Task: estimate the HSE06 hybrid DFT result for junitoite (CaZn₂Si₂O₇·H₂O).
Answer: calculated electronic band gap 5.54 eV